Ti₅TaCo₄ (P4/mmm, no. 123) by r2SCAN + spin-orbit coupling → anisotropy field Ba 3.5 T, magnetic hardness parameter κ 2.52, upper limit of the energy product 15 kJ/m³, magnetic polarization J (spin only) 0.28 T
Fe2CoCuN (P4/mmm) by r2SCAN + spin-orbit coupling → anisotropy field Ba 2.7 T, magnetic hardness parameter κ 0.94, upper limit of the energy product 453 kJ/m³, magnetic polarization J (spin only) 1.51 T